DFT results

r²SCAN run on Sc3Mg2 [P4/mmm] finished: spectral width of the hyperbolic regime = 0.00 eV, ⟨ε_2^inter⟩ (800–2500 nm) = 27
r²SCAN run on rhombohedral LaY₂Ag₂Al₇ [R3̄m, #166] finished: mean atomic volume = 19.9 Å³/atom